[HSE06 hybrid DFT] Hg2Zn2S3Te (space group P3m1, #156): unit cell volume = 199.8 Å³, number of atoms in the cell = 8
[r2SCAN meta-GGA] Lu2NO (space group Imma, #74): unit cell volume = 417.2 Å³, number of formula units Z = 8
[DFT (PBE)] TiCoNiSi2 (space group I-4m2): unit cell volume (Z = 2) = 128.8 Å³
[r2SCAN meta-GGA] GaSb: unit cell volume = 230.9 Å³, number of atoms in the cell = 8, volume per atom = 28.87 Å³